Computed values

Calculations on AlB2Ir2Ti2 in Cmmm, No. 65 with r²SCAN yield a density of 10.70 g/cm³, a cohesive energy of 6.70 eV/atom and a states at Fermi level of 0.29 per eV per atom.
Calculations on Cl4Cu2F2Hf in Fmmm, No. 69 with r²SCAN yield a density of 3.69 g/cm³, an energy above competing phases of 69 meV/atom and a cohesive energy of 4.26 eV/atom.
With r²SCAN, we obtain for CaFeN in P42/mmc a density of 3.90 g/cm³.
Calculations on La5Si3 in I4/mcm, No. 140 with GGA-PBE yield a density of 5.79 g/cm³, an energy above competing phases of -11 meV/atom, a cohesive energy of 4.96 eV/atom and a states at Fermi level of 1.08 per eV per atom. Experiment gives La5Si3 (I4/mcm) a density of 5.828 g/cm³ (X-ray).
Calculations on CaNaSb in P63/mmc, No. 194 with r2SCAN+rVV10 yield a density of 3.67 g/cm³, an energy above competing phases of 14 meV/atom and a cohesive energy of 2.99 eV/atom.
With r²SCAN, we obtain for Co3Sn2Si in P6/mmm a density of 7.94 g/cm³, a cohesive energy of 4.12 eV/atom and a states at Fermi level of 0.73 per eV per atom.
With r²SCAN, we obtain for HfRh2Sn in Fm-3m, No. 225 a density of 12.43 g/cm³, a cohesive energy of 5.93 eV/atom and a states at Fermi level of 0.75 per eV per atom.
Calculations on CoFePt2 in R-3m, No. 166 with r2SCAN+rVV10 yield a density of 15.51 g/cm³, an energy above competing phases of 175 meV/atom, a cohesive energy of 5.65 eV/atom and a states at Fermi level of 0.87 per eV per atom.
Calculations on cubic CTa (+1.6% biaxial strain in the (001) plane) with GGA-PBEsol yield a density of 14.26 g/cm³, a mean distance to the nearest neighbour of 2.208 Å, a shortest distance from C to its first shell of neighbours of 2.208 Å, a longest distance from C to its first shell of neighbours of 2.255 Å and a strain normal to the (001) plane of -0.526 %. Measurements on unstrained CTa (rock salt, Fm-3m) find a density of 14800 kg/m³.
With r2SCAN+rVV10, we obtain for Na3O3SeV in R3c, No. 161 a density of 3.15 g/cm³, an energy above competing phases of -24 meV/atom and a cohesive energy of 4.53 eV/atom.
Calculations on Th3Pt4 in R-3 with r²SCAN yield a density of 15.41 g/cm³, an energy above competing phases of 9 meV/atom, a cohesive energy of 7.10 eV/atom and a states at Fermi level of 0.61 per eV per atom.
Calculations on BiO(HCO2) in P21/m, No. 11 with r²SCAN yield a density of 6.17 g/cm³, an energy above competing phases of 140 meV/atom and a cohesive energy of 4.54 eV/atom.